Computed values

Q: What does HSE06 + SOC give for the GaAs/AlAs0.0625P0.75Sb0.1875 heterojunction, strained to GaAs (001)?
A: The valence band lineup (GaAs measured from AlAs0.0625P0.75Sb0.1875) is 0.425 eV, the theoretical bandgap of GaAs is 1.304 eV and the theoretical bandgap of AlAs0.0625P0.75Sb0.1875 is 1.536 eV.

Q: What does a dielectric-dependent hybrid + SOC give for the KTaO3/KTaxSb1−xO3 (x = 0.25) heterojunction, strained to KTaO3 (001)?
A: The valence band lineup (KTaO3 measured from KTa0.25Sb0.75O3) is 0.233 eV, the theoretical bandgap of KTaO3 is 3.775 eV and the theoretical bandgap of KTa0.25Sb0.75O3 is 2.982 eV.

Q: What does HSE06 + SOC give for the InAs1−xSbx (x = 0.3125)/GaSb heterojunction, strained to InAs0.6875Sb0.3125 (001)?
A: The valence band lineup (InAs0.6875Sb0.3125 measured from GaSb) is -0.332 eV and the theoretical bandgap of GaSb is 0.329 eV.

Task: estimate the a dielectric-dependent hybrid + SOC result for the La0.5Bi0.5Al0.5Sc0.5O3/BiScO3 heterojunction, strained to BiScO3 (001).
Answer: valence band lineup (La0.5Bi0.5Al0.5Sc0.5O3 measured from BiScO3) -0.406 eV, theoretical bandgap of La0.5Bi0.5Al0.5Sc0.5O3 3.984 eV and theoretical bandgap of BiScO3 3.488 eV

Q: What does HSE06 + SOC give for the AlxGa1−xN (x = 0.75)/AlxGa1−xN (x = 0.5625) heterojunction, strained to GaN (0001) (remark: this method failed a lab check: barrier for holes)?
A: The valence band lineup (Al0.75Ga0.25N measured from Al0.5625Ga0.4375N) is -0.0652 eV.

Task: estimate the HSE06 + SOC result for Hg0.25Mg0.75S0.875Te0.125/GaAs0.125P0.375Sb0.5 on InP(110).
Answer: valence band lineup (Hg0.25Mg0.75S0.875Te0.125 measured from GaAs0.125P0.375Sb0.5) -1.44 eV, theoretical bandgap of Hg0.25Mg0.75S0.875Te0.125 2.18 eV and theoretical bandgap of GaAs0.125P0.375Sb0.5 0.898 eV

Task: estimate the HSE06 + SOC result for InP/Hg0.25Cd0.75S0.4375Se0.5625 on InP(110).
Answer: valence band lineup (InP measured from Hg0.25Cd0.75S0.4375Se0.5625) 0.290 eV, theoretical bandgap of InP 1.38 eV and theoretical bandgap of Hg0.25Cd0.75S0.4375Se0.5625 1.14 eV

Task: estimate the a dielectric-dependent hybrid + SOC result for the CaZrO3/LaAlxSc1−xO3 (x = 0.75) heterojunction, strained to PbTiO3 (001).
Answer: valence band lineup (CaZrO3 measured from LaAl0.75Sc0.25O3) -0.360 eV, theoretical bandgap of CaZrO3 6.221 eV and theoretical bandgap of LaAl0.75Sc0.25O3 6.045 eV

Task: estimate the a dielectric-dependent hybrid + SOC result for β-Al0.25Ga1.75O3/β-Ga2O3 on β-Al0.5Ga1.5O3(001) (remark: this method failed a lab check: barrier for holes).
Answer: valence band lineup (β-Al0.25Ga1.75O3 measured from β-Ga2O3) -0.013 eV

Task: estimate the HSE06 + SOC result for the Si1−xGex (x = 0.9375)/HgxZn1−xSe (x = 0.125) heterojunction, strained to Ge (110).
Answer: valence band lineup (Si0.0625Ge0.9375 measured from Hg0.125Zn0.875Se) 1.201 eV, theoretical bandgap of Si0.0625Ge0.9375 0.740 eV and theoretical bandgap of Hg0.125Zn0.875Se 1.851 eV

Task: estimate the HSE06 + SOC result for Al0.6875Ga0.3125N/Al0.125Ga0.875N on AlN(0001) (remark: this method failed a lab check: barrier for holes).
Answer: valence band lineup (Al0.6875Ga0.3125N measured from Al0.125Ga0.875N) -0.494 eV

Task: estimate the a dielectric-dependent hybrid + SOC result for the PbTiO3/LaScO3 heterojunction, strained to GdScO3 (001).
Answer: valence band lineup (PbTiO3 measured from LaScO3) 0.999 eV, theoretical bandgap of PbTiO3 2.424 eV and theoretical bandgap of LaScO3 6.209 eV